r2SCAN meta-GGA predicts that Ba2CaAu4Sn3 in P-4m2 has an E above hull of 53 meV per atom, a cohesive energy of 3.68 eV atom⁻¹, a density of states at the Fermi level of 0.40 per eV per atom, an unrenormalized Sommerfeld coefficient γ_0 of 9.3 mJ/(mol K²), a density of 8.93 g/cm^3 and a formation energy with SOC of -0.721 eV atom⁻¹.
r2SCAN meta-GGA predicts that LaMgIn2 in P4/mmm has an E above hull of 36 meV per atom, a cohesive energy of 3.11 eV atom⁻¹, a density of states at the Fermi level of 0.36 per eV per atom, an unrenormalized Sommerfeld coefficient γ_0 of 3.36 mJ/(mol K²) and a density of 6.08 g/cm^3.